Computed values

1. ullmannite-type NiSbSe: r²SCAN total spin moment 0.00 μB per formula unit
2. zinc-blende MnSe [F-43m]: r²SCAN net moment 0.00 μB/formula unit
3. Ti2MnFe [Fm-3m]: HISS total spin moment 0.10 μB per formula unit
4. BiSc2F3 [P4mm]: r2SCAN+rVV10 total spin moment 0.00 μB per formula unit
5. Ru3Ir [Fm-3m]: r²SCAN net magnetic moment 5.07 μB/formula unit
6. AgAuTe [C2/m]: r2SCAN+rVV10 total magnetic moment 0.00 μB per formula unit
7. RbNaMg3O4 [Cm]: r²SCAN magnetic moment per formula unit 0.00 μB
8. Pt2WO5 [R-3m]: r²SCAN (remark: the magnetic order is undecided) total spin moment per formula unit 0.74 μB
9. alpha-GeTe: rev-vdW-DF2 net magnetic moment 0.00 μB/formula unit
10. Ni5In [P6/mmm]: r²SCAN magnetic moment 2.31 μB/formula unit
11. half-Heusler FeNiSb: r²SCAN total magnetic moment per formula unit 0.00 μB
12. Pd2Te3S [P2_1]: r2SCAN+rVV10 total spin moment 0.00 μB/formula unit
13. Pt4FeZn3 [I4/mmm]: r²SCAN (remark: another spin order may be lower) total spin moment per formula unit 4.0 μB
14. Sc2MnAuC [P4/mmm]: HSE (remark: not the ground state; doubtful) total magnetic moment 3.32 μB per formula unit
15. MnZn3Se4 [P-42m]: HSE magnetic moment per formula unit 0.00 μB
16. CuS2C2O6F6 [P-1]: rVV10 (remark: other calculations of this phase find no net moment) total spin moment 1.00 μB per formula unit
17. RuBe [Pm-3m]: GGA-PBEsol net moment 0.00 μB/formula unit
18. Cs4CaI6 [R-3c]: r2SCAN+rVV10 total magnetic moment 0.00 μB per formula unit
19. MgV2Te4 [C2/m]: vdW-DF2 (remark: another spin order may be lower) net magnetic moment 4.00 μB per formula unit
20. LaHfSbO6 [P312]: r²SCAN total spin moment 0.00 μB per formula unit
21. Sc3As2S [C2/m]: r2SCAN+rVV10 total magnetic moment 0.00 μB/formula unit
22. TaSbO3 [I-4]: r2SCAN+D4 net magnetic moment 0.00 μB per formula unit
23. Na2MnPdF6 [P2_1/c]: r2SCAN+U net magnetic moment 3.0 μB/formula unit
24. Fe3Sn2Ge [P6/mmm]: r²SCAN magnetic moment 7.16 μB per formula unit
25. Ca5In2O6 [R-3m]: r²SCAN magnetic moment 0.00 μB/formula unit
26. LaCoO(BO3) [Pm]: r²SCAN total magnetic moment 0.00 μB/formula unit
27. Cs3PdH3 [P4/mmm]: r2SCAN+rVV10 total magnetic moment 0.00 μB/formula unit
28. Ag8Cd15Ga8SnS32 [P1]: HSEsol net magnetic moment 0.00 μB/formula unit
29. NiCrSe4 [P2/m]: r2SCAN+rVV10 total spin moment 0.00 μB per formula unit
30. FeCo5Li2 [I4/mmm]: LDA (remark: another spin order may be lower) total spin moment 9.45 μB per formula unit
31. Zr3Ir3BiSb2 [P3m1]: r2SCAN+D4 total magnetic moment 0.00 μB/formula unit
32. Sr3Pr4O9 [P-3m1]: r2SCANh (remark: 4f moments left out) net moment 0.00 μB per formula unit